strontium manganese oxide (Sr2Mn3O8) (space group No. 12); r²SCAN+U; electron effective mass: 3.90 m_e
2H-copper scandium oxide (space group No. 194); DFT (r2SCAN); electron effective mass: 1.20 m_e
C7H7ClN2S (space group No. 2), P = 2 GPa; HSEsol (remark: doubtful); electron effective mass: 3.54 m_e
Ac3Ta2N5S2 (space group I4/mmm); DFT (r2SCAN); electron effective mass: 0.21 m_e
sodium uranium oxide (Na5UO5) (space group No. 12); r²SCAN+U; electron effective mass: 0.79 m_e
POBr3 (phosphoryl bromide) (space group No. 39); LDA+U; electron effective mass: 1.56 m_e
potassium cadmium fluoride (KCd2F5) (space group No. 71); DFT (PBEsol); electron effective mass: 0.46 m_e
sodium nickel chloride (Na6NiCl8) (space group No. 225); r²SCAN+U; electron effective mass: 10.00 m_e